Calculated properties

formula	symmetry	theory	r2SCAN harmonic phonon heat capacity at 298 K [J/(mol K)]
tetragonal MgZrN2	I4_1/amd, No. 141	r2SCAN, harmonic, at constant volume	76.0
SrNb8O14	Pbam	r2SCAN, harmonic, at constant volume	444